Computed values

r2SCAN+rVV10 predicts that ordered Mg₀.₅Hg₀.₅I (R3̄m, rhombohedral) has a ΔE(VB1–VB2) of 1.53 eV.

DFT (r2SCAN) predicts that Ba3(O2)4 (P21/m) has a cell volume per atom of 17 Å³ per atom.

DFT (r2SCAN) predicts that IrCuZnGa (I-4m2) has an E_f of -0.3 eV atom⁻¹.

r2SCAN+rVV10 predicts that BaY₂S₄ (barium yttrium sulfide) (Pnma, orthorhombic) has a one-dimensional rms displacement of Ba atoms at 0 K of 0.038 Å, a one-dimensional rms displacement of Y atoms at 0 K of 0.040 Å and a one-dimensional rms displacement of S atoms at 0 K of 0.052 Å.

DFT (r2SCAN) predicts that a (122)-oriented surface of V₂FeSi (vanadium iron silicide) (Ama2, orthorhombic) has an E_surf of 2.6 J/m^2.

r2SCAN+U+rVV10 predicts that KNaCuBr₄ (potassium sodium copper bromide) (P2₁/m, monoclinic) has a mean-field transition temperature TMF of 197 K, a θCW of -190 K, a magnon bandwidth of 103 meV and a max. magnon speed of 96 km/s.

DFT (r2SCAN) predicts that the Ca-Ir-Pt-Ga compound Ca₂Ir₃PtGa₄ (P4̄m2, tetragonal) has a reflectance at a wavelength of 450 nm of 56 %, a reflectance at a wavelength of 550 nm of 60 %, a reflectance at a wavelength of 633 nm of 60 % and a reflectance at a wavelength of 650 nm of 61 %.

DFT (r2SCAN) predicts that MgGeP2 (I-42d) (remark: signs depend on the cell's orientation) has a frequency-doubling coefficient d14 of 62.7 pm/V.

DFT (r2SCAN) predicts that low-temperature monoclinic bismuth phosphate has a largest principal value of the r2SCAN BTE lattice thermal conductivity tensor at room temperature of 1.79 W/m·K.

DFT (r2SCAN) predicts that La2Au2Zn (P4/mbm) has a CIELAB lightness of 77, an a* value of 4, a CIELAB b* (+ yellow, − blue) of 14 and a chroma C* of 15.

DFT (r2SCAN) gives the Cl_O-Na_Cu complex in cuprite (cuprous oxide) (remark: Cl_O–Na_Cu(-1) has rearranged away from the named sites) a metastable ε(0/−1) − Ev of 0.39 eV.

r2SCAN+rVV10 shifted to the HSE06 gap predicts that ZnBrCl (Cmc2₁, orthorhombic) has a refractive index in the long-wavelength limit of 1.81, an electronic contribution to the dielectric constant of 3.26, a n at 589 nm of 1.84, a zero-frequency electronic birefringence Δn(0) of 0.052, a double refraction for 589 nm light of 0.059 and an Abbe no. of 35.